Computed values

DFT (r2SCAN) run on K3Na6As2P (space group Immm), +1.5% biaxial strain in the (010) plane finished: lowest ω_opt(Γ) (< 0 if imaginary) = 47.03 1/cm
DFT (PBEsol) run on Rb₂PdS₂ (space group Immm), on the lattice of K2PdS2 finished: lowest ω_opt(Γ) (< 0 if imaginary) = 67.31 1/cm, average high-frequency dielectric constant = 5.941, direction-averaged n(0) = 2.438